Calculated properties

Compound, Symmetry, Method, Result
zinc indium sulfide ZnIn2S4, "Aem2, No. 39", PET-OMat-S (machine-learned potential), volume of the conventional unit cell (Z = 4) 698.7 Å³
titanium oxide Ti6O, "P-31m, No. 162", DFT (LDA), volume of the conventional unit cell (Z = 1) 100.6 Å³
Ti3VSi4, Pmmm, DFT (r2SCAN), volume of the conventional unit cell (Z = 1) 111.9 Å³
TaV2CN2, "Amm2, No. 38", DFT-PBE, volume of the conventional unit cell (Z = 2) 115.9 Å³; volume per atom 9.656 Å³